DFT results

* KCo2Sb2 [#139]: DFT-r2SCAN unit cell volume 242.0 Å³, number of formula units Z 2
* Y2Mn3CoSi4 [P-4m2]: DFT-r2SCAN (remark: doubtful) unit cell volume (Z = 1) 155.9 Å³
* CsCeCdSe3 [#63]: DFT-PBE unit cell volume 836.6 Å³, number of atoms in the cell 24
* LiNiF4 [#5]: r²SCAN+U unit cell volume 374.4 Å³, number of atoms in the cell 36, volume per atom 10.40 Å³
* Y3TeBr7 [#8]: r²SCAN+rVV10 unit cell volume (Z = 2) 761.9 Å³
* Al2BP3 [#119]: DFT-r2SCAN unit cell volume 208.5 Å³, number of formula units Z 2
* Hg2Pt2Ga [#71]: PET-MAD-S 1.6 (machine-learned potential) unit cell volume (10 atoms) 189.9 Å³
* CaCrCl4 [#140]: r²SCAN+rVV10 unit cell volume (24 atoms) 558.5 Å³
* LuHf2Zr [P-6m2]: DFT-PBEsol unit cell volume (Z = 1) 91.46 Å³, volume per atom 22.86 Å³
* CuCoInO4 [#74]: r²SCAN+U unit cell volume 320.0 Å³, number of atoms in the cell 28
* Ta3Ti3CN2 [#156]: DFT-HSE06 unit cell volume 115.8 Å³, number of formula units Z 1
* SrPb2SnO [#123]: SevenNet-l3i5 (machine-learned potential) unit cell volume (5 atoms) 134.4 Å³
* Sc5Ga6Al [#71]: DFT-r2SCAN unit cell volume 436.6 Å³, number of atoms in the cell 24
* CoNi2Si6 [Immm]: DFT-PBE unit cell volume (18 atoms) 236.9 Å³
* LuAlTa2O8 [#65]: MACE-MPA-0 (machine-learned potential) unit cell volume (24 atoms) 282.7 Å³
* WC-type molybdenum phosphide: DFT-r2SCAN unit cell volume 28.86 Å³, number of atoms in the cell 2, volume per atom 14.43 Å³
* Cs2Zn3Cd5P2As4 [#42]: DFT-r2SCAN unit cell volume 1648 Å³, number of atoms in the cell 64, volume per atom 25.75 Å³
* NaGeP [#156]: PET-MAD-S 1.6+D3(BJ) (machine-learned potential) unit cell volume 62.77 Å³, number of atoms in the cell 3, volume per atom 20.92 Å³
* TlPaF6 [#166]: DFT-r2SCAN unit cell volume (hexagonal axes) 448.6 Å³, number of formula units Z 3
* Sr2Rh3Sb [#194]: DFT-r2SCAN unit cell volume (Z = 2) 245.3 Å³
* rock-salt cesium hydride [#225]: r²SCAN+rVV10 unit cell volume (Z = 4) 248.3 Å³
* TiFe2Ga [#225]: PET-OMat-S (machine-learned potential) unit cell volume (Z = 4) 198.1 Å³, volume per atom 12.38 Å³
* Ca5NbO6 [#12]: SevenNet-0 (machine-learned potential) unit cell volume 322.3 Å³, number of atoms in the cell 24, volume per atom 13.43 Å³
* CaAg4Zn2 [I4/mmm]: MACE-MPA-0 (machine-learned potential) unit cell volume (14 atoms) 267.0 Å³, volume per atom 19.07 Å³